Calculated properties

Formula  Method  Remark  Result
fcc Ag(110)/orthorhombic Ca3AsN(100)  r2SCAN+rVV10 with HSE06 band edges  this method failed a lab check: a barrier's change between two metals on one substrate  electron Schottky barrier 1.19 eV; hole Schottky barrier 0.44 eV
cubic TaC(100)/chalcopyrite ZnSnSb2(100)  r2SCAN+rVV10 with HSE06 band edges  this method failed a lab check: a barrier's change between two metals on one substrate  electron Schottky barrier 0.293 eV; hole Schottky barrier 0.0696 eV
hexagonal SrAg5(11-21)/cubic MnS(100)  r2SCAN+rVV10 with HSE06 band edges  this method failed a lab check: a barrier's change between two metals on one substrate  electron Schottky barrier 1.06 eV; hole Schottky barrier 1.76 eV
RuO2/GaP(110) stack  r2SCAN with HSE06 band edges  this method failed a lab check: a barrier's change between two contacts on one III–V crystal; this method failed a lab check: a barrier's change between two nitrides or other such compounds on Si or Ge  electron Schottky barrier 1.23 eV; hole Schottky barrier 1.01 eV
RhBi/diamond(110) stack  r2SCAN with HSE06 band edges  this method failed its lab check  electron Schottky barrier 4.26 eV; hole Schottky barrier 1.04 eV
Zr3Cu4Si2/H-terminated diamond(001) stack  r2SCAN with HSE06 band edges  this method failed its lab check  electron Schottky barrier 4.83 eV; hole Schottky barrier 0.46 eV
ZrGe on H-terminated diamond(001)  r2SCAN with HSE06 band edges  this method failed its lab check  electron Schottky barrier 4.68 eV; hole Schottky barrier 0.62 eV
cubic AuZn(111)/β-YSF(0001)  r2SCAN+rVV10 with HSE06 band edges  this method failed a lab check: a barrier's change between two metals on one substrate  electron Schottky barrier 0.61 eV; hole Schottky barrier 2.93 eV
monolayer α-In2Se3 (octahedral In down) on Nb(110)  r2SCAN+rVV10 with HSE06 band edges  the sheet didn't stay whole; this method failed a lab check: a barrier's change between two contacts, against spectra  electron Schottky barrier 0.534 eV; hole Schottky barrier 1.003 eV
RuGa/AlGaSb2(110) stack  r2SCAN with HSE06 band edges  this method failed its lab check  electron Schottky barrier 0.58 eV; hole Schottky barrier 0.27 eV
Cu3Au(111) on BeO(11−20) (wurtzite structure)  r2SCAN+rVV10 with HSE06 band edges  -  electron Schottky barrier 5.20 eV
Re/CdS(10-10) stack  r2SCAN with HSE06 band edges  this method failed a lab check: a barrier's change between two contacts on one III–V crystal; this method failed a lab check: a barrier's change between two nitrides or other such compounds on Si or Ge  electron Schottky barrier 0.06 eV; hole Schottky barrier 2.11 eV
hexagonal Sr(10-10)/orthorhombic Te2SO7(010)  r2SCAN+rVV10 with HSE06 band edges  this method failed a lab check: a barrier's change between two metals on one substrate  electron Schottky barrier 1.66 eV; hole Schottky barrier 3.17 eV
ReB2 on GaN(000-1)  r2SCAN with HSE06 band edges  this method failed its lab check  electron Schottky barrier 1.12 eV; hole Schottky barrier 2.03 eV
α-Ti2Se(100)/cubic BeS(110)  r2SCAN+rVV10 with HSE06 band edges  this method failed a lab check: a barrier's change between two metals on one substrate  electron Schottky barrier 1.40 eV; hole Schottky barrier 2.68 eV
Heusler Co2MnSn(110)/tetragonal BaTiO3(100)  r2SCAN+rVV10 with HSE06 band edges  this method failed a lab check: a barrier's change between two metals on one substrate  electron Schottky barrier 0.17 eV; hole Schottky barrier 3.11 eV